Simulation summary

1. CeY₂PuP₄ (P2/m, No. 10): r2SCAN magnetic moment per atom 0.00 μB/atom
2. Ba₂Cu₂HfSe₅ (C2/m, No. 12), electron carriers: r2SCAN with spin–orbit coupling (remark: The undoped crystal's own electrons and holes change the coefficient by 10 μV/K or more up to 10¹⁸ per cm³ at 300 K, up to 10¹⁹ at 600 K and up to 10²⁰ at 900 K, and the second set's often at heavier doping and lower temperature too. Those values hang on the gap, and on giving electrons and holes the same relaxation time. r2SCAN usually makes a gap too narrow. HSE06 gives these bands a gap of 0.67 eV) S at carrier concentration 1e+18 cm⁻³ and T = 300 K -380 μV/K, S at carrier concentration 1e+19 cm⁻³ and T = 300 K -245 μV/K, S at carrier concentration 1e+20 cm⁻³ and T = 300 K -99 μV/K, S at carrier concentration 1e+21 cm⁻³ and T = 300 K -24 μV/K
3. PrNiGe (Pnma, No. 62): r2SCAN absorption cross section per unit volume of a small sphere in water from 400 to 700 nm 13 μm²/μm³, absorption cross section per unit volume of a small sphere in water from 700 to 1350 nm 6.7 μm²/μm³
4. Cu₂GaAlS₄ (I-4, No. 82): r2SCAN+rVV10 magnetic moment per atom 0.00 μB/atom
5. Mo₂InGaO₆ (Pm, No. 6): r2SCAN (remark: doubtful) spin polarisation in the vicinity of the Fermi level 86.95 %
6. (110) Sr₅In₂P₆ surface (Pbam, No. 55), half a plane of Sr termination above P, from the bulk band edges: HSE06 VBM depth below vacuum 2.88 eV
7. BiBeF5 (C2/c): r2SCAN electron effective mass for density of states calculations 2.8 m_e, conduction-band effective DOS at 300 K 1.2e+20 per cm³, energy offset of the second conduction band from the first 0.86 eV, hole eff. mass 0.93 m_e, hole DOS mass mdh 2.5 m_e, Nv at 300 K 9.7e+19 per cm³
8. KLa₄Te₅ (Immm, No. 71): r2SCAN+rVV10 La 5d partial density of states at the Fermi level per eV per La atom 0.81, La 4f partial density of states at the Fermi level per eV per La atom 0.18, Te 5s partial density of states at the Fermi level per eV per Te atom 0.002, Te 5p partial density of states at the Fermi level per eV per Te atom 0.053
9. wurtzite-stannite Cu₂CdGeSe₄: r2SCAN shifted to the HSE06 gap refractive index in the long-wavelength limit 2.99, high-frequency relative permittivity 8.92, refractive index n (λ = 589 nm) 3.34, double refraction at long wavelengths 0.149, optical birefringence at 589 nm 0.502, direct optical absorption onset E_onset at 1 μm⁻¹ 1.00 eV
10. K2MnS3 (Cmcm): r2SCAN+rVV10 per-atom electron population of the occupied K(3p) states 6.0, normalized first moment of the occupied K 3p projected density of states about EF -13.79 eV, per-atom electron population of the occupied Mn(3d) states 5.3, normalized first moment of the occupied Mn 3d projected density of states about EF -3.24 eV, per-atom electron population of the occupied S(3p) states 4.9, normalized first moment of the occupied S 3p projected density of states about EF -2.53 eV
11. Cs3NdHo2Se6 (C2/m): r2SCAN+rVV10 electron effective mass for density of states calculations 1.2 m_e, conduction-band effective DOS at 300 K 3.2e+19 per cm³, energy offset of the second conduction band from the first 0.49 eV, hole eff. mass 0.79 m_e, hole DOS mass mdh 1.4 m_e, Nv at 300 K 4.4e+19 per cm³
12. MnPd₁₄Ag (P4/mmm, No. 123): r2SCAN magnetic moment per atom 0.53 μB/atom
13. Al₀.₆₈₇₅Ga₀.₃₁₂₅As₀.₃₁₂₅Sb₀.₆₈₇₅–In₀.₅Al₀.₅As₀.₆₂₅Sb₀.₃₇₅ heterointerface, coherently strained to (001)-oriented In₀.₈₇₅Ga₀.₁₂₅As: HSE06 with spin–orbit coupling barrier height for electrons going from Al₀.₆₈₇₅Ga₀.₃₁₂₅As₀.₃₁₂₅Sb₀.₆₈₇₅ to In₀.₅Al₀.₅As₀.₆₂₅Sb₀.₃₇₅ -0.472 eV, barrier height for holes going from Al₀.₆₈₇₅Ga₀.₃₁₂₅As₀.₃₁₂₅Sb₀.₆₈₇₅ to In₀.₅Al₀.₅As₀.₆₂₅Sb₀.₃₇₅ 0.130 eV, calculated band gap Eg of Al₀.₆₈₇₅Ga₀.₃₁₂₅As₀.₃₁₂₅Sb₀.₆₈₇₅ 1.395 eV, calculated band gap Eg of In₀.₅Al₀.₅As₀.₆₂₅Sb₀.₃₇₅ 1.053 eV
14. Sc₄Co₃Cu (P4/mmm, No. 123): r2SCAN distance between the nearest scandium and cobalt atoms 2.69 angstrom, distance between the nearest scandium and copper atoms 2.81 angstrom
15. BiU₃O₄ (P4/mmm, No. 123): r2SCAN+U atomic volume 18.4 Å^3/atom
16. Y4Si2O7S3 (I41/amd), O vacancy, site 32i at 0.12 0.11 0.04: r2SCAN with HSE06 band edges (remark: further charges may be stable) trap level Et − Ev (2+/0) 1.52 eV, trap depth Ec − Et (2+/0) 2.01 eV